Calculated properties

Zr3PdZn2 (space group P4mm) / r2SCAN / unit cell volume 111.7 Å³ / number of atoms in the cell 6
ScPd₂Cu (space group P4/mmm, #123) / r2SCAN / unit cell volume (4 atoms) 59.78 Å³